## silver nitrate (AgNO3) (R3m, no. 160)
LAK results
unit-cell volume (hexagonal axes): 186.5 Å³
number of atoms in the cell: 15